Simulation summary

Q: What does DFT (r2SCAN) give for InAl3N2P2 (P3m1)?
A: The unit cell volume is 132.0 Å³ and the number of formula units Z is 1.

Task: estimate the DFT (PBE) result for LaGeTaO6 (P312).
Answer: volume of the conventional unit cell (9 atoms) 122.1 Å³

Task: estimate the r²SCAN+D4 result for (NF4)(BrF4) (I-4).
Answer: volume of the conventional unit cell (20 atoms) 330.4 Å³

Q: What does B3PW91 give for PbSiN2 (I-42d)?
A: The conventional cell volume is 217.0 Å³ and the number of formula units Z is 4.

Q: What does BLYP give for Ca3InAsO3 (P6_3/mmc)?
A: The volume of the conventional unit cell is 386.0 Å³ and the number of atoms in the cell is 16.

Task: estimate the DFT (PBEsol) result for cadmium tin arsenide (CdSnAs2) (P-4m2).
Answer: unit cell volume (4 atoms) 112.0 Å³

Q: What does DFT (PBEsol) give for Mg3Zn3Se5Te (P3m1)?
A: The unit cell volume (12 atoms) is 302.2 Å³.

Task: estimate the DFT (PBEsol) result for Cs2RbAgF6 (Fm-3m).
Answer: cell volume V (40 atoms) 816.2 Å³

Task: estimate the DFT (PBEsol) result for Ag3AsS4 (Pmn21).
Answer: cell volume (Z = 2) 347.8 Å³ and volume per atom 21.74 Å³

Q: What does r²SCAN+rVV10 give for orthorhombic BeSiN2 (Pna21)?
A: The unit cell volume (16 atoms) is 133.0 Å³ and the volume per atom is 8.310 Å³.

Q: What does DFT (r2SCAN) give for YSc2Rh (Pnma)?
A: The conventional cell volume (Z = 4) is 372.2 Å³.

Q: What does DFT (r2SCAN) give for In2AlP2As (P3m1)?
A: The cell volume V is 148.4 Å³ and the number of formula units Z is 1.